Simulation summary

r2SCAN+rVV10 predicts that CH2BPS (P3m1, No. 156) has a magnetic moment of 0.00 μB per formula unit.